DFT results

When MgIr2Sn2 in P-3m1 is calculated with r2SCAN, the bulk modulus is 140 GPa.
We ran r2SCAN on Ca2AgAu4Si3 in P-4m2 and found that its real part of the dielectric constant at a wavelength of 633 nm is -6.0 and its ε_2 at 633 nm is 14.
When WMnLaRbO6 in P2_1 is calculated with r2SCAN+U, the T_CW is -24 K.
When Al2Ir3Mn in P4/mmm is calculated with r2SCAN, the avg. Bader vol. (Mn) is 9.5 Å^3, the avg. Bader vol. (Ir) is 21.4 Å^3 and the avg. Bader vol. (Al) is 4.2 Å^3.
When TaScP in Pnma is calculated with r2SCAN, the principal EFG component V_zz at the Sc site is 0.64 ×10²¹ V/m², the EFG asymmetry parameter η at the Sc site is 0.84, the abs(C_Q) for Sc is 3.42 MHz, the frequency of the uppermost Sc NQR line is 0.677 MHz, the principal EFG component V_zz at the Ta site is -7.92 ×10²¹ V/m² and the EFG asymmetry parameter η at the Ta site is 0.15.
When AlCuPdRh in F-43m is calculated with SOGGA, the mean atomic volume is 13.0 Å3/atom.
We ran r2SCAN on non-crystalline Co0.63Zr0.14Y0.12Fe0.11 (remark: a learned potential made the glass) and found that its harmonic specific heat at 500 K is 0.365 J/g·K and its harmonic specific heat at 600 K is 0.368 J/g·K.
We ran r2SCAN+rVV10 with HSE06 band edges on the F-43m CuBr (110)/P-4m2 Ga2AsP (100) [zincblende (110)] heterojunction, coincidence cell 3 (remark: this method missed its lab check) and found that its band offset VBM(CuBr) − VBM(Ga2AsP) is -0.48 eV and its band offset CBM(CuBr) − CBM(Ga2AsP) is -0.05 eV.
We ran r2SCAN+U on V2MnTl3F9 in P-3m1 and found that its spin splitting between the valence band edges is 0.00 eV and its absolute difference between majority- and minority-spin CBM energies is 0.04 eV.
When Ag3As11 in Cm is calculated with r2SCAN+rVV10 shifted to the HSE06 gap, the computed energy difference ΔE (absorption onset minus band gap) is 0.69 eV, the photon energy at which the direct absorption coefficient reaches 10 μm⁻¹ is 1.89 eV, the α at 589 nm (direct transitions only) is 22 per μm and the maximum theoretical PV efficiency for a 0.5-micrometer-thick absorber (direct absorption only) is 15.1 %.
When magnesium germanium phosphide in P4_12_12 is calculated with HSE06, the computed smallest valence-to-conduction band separation at the same k-point is 2.37 eV. Experiment gives MgGeP2 (sphalerite, F-43m) a band gap of 2.0 eV.
We ran r2SCAN on Sn2CuEu in Cmcm and found that its maximum ρλ over the transport axes is 38.1 ×10⁻¹⁶ Ω m².